r2SCAN+D3(BJ)+SOC predicts that NbRuGe (P-6m2) has a unit cell volume of 45.44 Å³ and a number of atoms in the cell of 3.

PBEsol gives MgS (R3m) a unit cell volume (hexagonal axes, 18 atoms) of 406.1 Å³.

OFR2 gives BaWO4 (Cmcm) a cell volume V of 335.0 Å³ and a number of formula units Z of 4.

HSEsol gives ZnHg2Te3 (No. 139) a unit cell volume (Z = 2) of 307.7 Å³.

HISS gives Hf2VRh9 (P-3m1) a cell volume of 170.4 Å³ and a number of formula units Z of 1.

PBEsol predicts that Ga4YCsH4 (No. 10) has a cell volume V (10 atoms) of 157.4 Å³ and a volume per atom of 15.74 Å³.

r2SCAN predicts that ScCuCe2S5 (No. 36) has a cell volume V (36 atoms) of 744.1 Å³ and a volume per atom of 20.67 Å³.

LDA gives MgInZr2 (No. 123) a conventional cell volume of 84.20 Å³, a number of atoms in the cell of 4 and a volume per atom of 21.05 Å³.

PBEsol gives GeO2 (No. 87) a unit cell volume (Z = 8) of 276.1 Å³.

r2SCAN gives ZnCdMgO3 (No. 156) a unit cell volume of 79.03 Å³ and a number of atoms in the cell of 6.

vdW-DF2 gives alpha-W2YbKO8 a unit cell volume of 673.0 Å³ and a number of formula units Z of 4.

PBE+D3(BJ) predicts that LaCsNF (No. 160) has a cell volume (hexagonal axes, 12 atoms) of 271.7 Å³.

r2SCAN predicts that MgGeN2 (R3m) has a conventional cell volume (hexagonal axes) of 143.2 Å³ and a number of formula units Z of 3.

r2SCAN+rVV10 predicts that AuCs6H4 (No. 63) has a unit cell volume (44 atoms) of 1547 Å³.

r2SCAN gives SrCuN (Pnma) a unit cell volume of 639.0 Å³ and a number of atoms in the cell of 36.

PBEsol gives Sn3N4 (No. 220) a unit cell volume of 409.6 Å³ and a number of atoms in the cell of 28.

r2SCAN gives Pb4HfTi3O12 (I4mm) a unit cell volume (40 atoms) of 531.2 Å³.

PBE predicts that anatase-type SnO2 (No. 141) has a volume of the conventional unit cell of 170.7 Å³ and a number of formula units Z of 4.

r2SCAN predicts that CdPt4Th5 (No. 47) has a unit-cell volume (Z = 1) of 261.5 Å³.

r2SCAN gives ordered Mg0.75Hg0.25Te (No. 121) a unit-cell volume (16 atoms) of 546.7 Å³ and a volume per atom of 34.17 Å³.

r2SCAN predicts that W2Hf2N3 (No. 44) has a unit-cell volume (Z = 2) of 167.2 Å³ and a volume per atom of 11.94 Å³.

r2SCAN predicts that SnZnN2 (No. 6) has a unit-cell volume (16 atoms) of 217.9 Å³.

MACE-MPA-0 (machine-learned potential) predicts that VTlTe3 (No. 20) has a volume of the unit cell of 625.7 Å³ and a number of formula units Z of 4.

SevenNet-l3i5 (machine-learned potential) gives Ti3Sb (Pm-3n) a conventional cell volume of 142.2 Å³ and a number of formula units Z of 2.